Computed values

Si (space group Ia-3), +3.6% uniaxial strain along [001]; HISS; energy difference ΔE with respect to the unstrained lattice 13.74 meV per atom; σ (uniaxial, tension positive) 6.827 GPa
GaMnGe (space group #129), -2.4% uniaxial deformation along [100], cell otherwise fixed; BEEF-vdW (remark: doubtful); energy difference ΔE with respect to the unstrained lattice 4.328 meV per atom; σ (uniaxial, tension positive) -3.534 GPa
NbZnAgO₄ (space group #82), +0.75% (001) biaxial strain; r²SCAN; energy difference ΔE with respect to the unstrained lattice 0.084 meV per atom; average in-plane stress (σ_xx + σ_yy)/2 (tensile > 0) 0.217 GPa
SiGe (space group P-4m2), +3% uniaxial strain along [100], other dimensions held; GFN1-xTB (tight binding); energy difference ΔE with respect to the unstrained lattice 8.170 meV per atom; σ (uniaxial, tension positive) 3.629 GPa